When tetragonal barium molybdate is calculated with r2SCAN, the depth of the self-trapped electron's level is 1.95 eV, the electron self-trapping energy is 0.88 eV and the depth of the level of an electron self-trapped on Mo is 1.95 eV.